Simulation summary

At the r²SCAN+rVV10 and r²SCAN level, Ba$_3$TeS$_2$ (P$\bar{3}$m1, #164) shows a Froehlich coupling parameter of the electron polaron of 1.95, an electron polaron binding energy E$_p$ of 53 meV, an electron polaron mass of 0.64 mₑ, a hole–LO-phonon Fröhlich coupling α$_h$ of 2.83, a binding energy E$_{pol}$ of a hole polaron of 78 meV and a polaron mass for holes of 1.8 mₑ. At the HSE06 with spin–orbit coupling level, free holes in Nb$_4$Sr$_5$O$_{15}$ (P$\bar{3}$m1, #164) shows a Seebeck coefficient (1e+18 cm⁻³ doping, 600 K) of 743 μV/K, a Seebeck coefficient (1e+19 cm⁻³ doping, 600 K) of 545 μV/K, a Seebeck coefficient (1e+20 cm⁻³ doping, 600 K) of 352 μV/K and a Seebeck coefficient (1e+21 cm⁻³ doping, 600 K) of 183 μV/K. According to r²SCAN+D3(BJ), ZnSiN2 (R3m) (at 10 GPa) has an average volume per atom of 10 Å3/atom. At the r²SCAN+rVV10 level, Bi$_2$SnMg (I$\bar{4}$2d, #122) shows a real relative permittivity (n² − k²) at 633 nm of 8.7 and an imaginary part of the dielectric constant at a wavelength of 633 nm of 8.9. According to r²SCAN with spin–orbit coupling, Pd$_3$NiZrHf$_2$As$_4$ (Pm, #6) (remark: The undoped crystal's own electrons and holes change the coefficient by 10 μV/K or more up to 10²⁰ per cm³ at 300 K, up to 10²¹ at 600 K and up to 10²¹ at 900 K, and the second set's often at heavier doping and lower temperature too. Those values, of which some even have their sign reversed, hang on the overlap, and on giving electrons and holes the same relaxation time. r2SCAN can close a real gap. HSE06 gives these bands no gap) has a σ/τ (undoped, 300 K) of 16 ×10¹⁸ per Ω m s, a σ/τ (undoped, 600 K) of 19 ×10¹⁸ per Ω m s and a σ/τ (undoped, 900 K) of 22 ×10¹⁸ per Ω m s. According to PBEsol, with faces that a learned potential relaxed and DFT didn't, Mg(NO3)2 (Pa-3) has an E$_f$ (5 nm NP, from slabs relaxed by MLIP, not DFT) of -0.979 eV per atom. At the r²SCAN level, EuCsF$_3$ (Pm$\bar{3}$m, #221) shows an elastic constant C$_{11}$ of 102 GPa, an elastic constant C$_{12}$ of 17.9 GPa and an elastic constant C$_{44}$ of 12.5 GPa. At the PET-OMat-S (machine-learned potential) level, Ti$_3$NbSb$_2$P$_2$ (P3m1, #156) (uniaxial [0001] strain of +3%) shows a softest optical mode frequency at q = 0 (negative if unstable) of 88.37 cm⁻¹.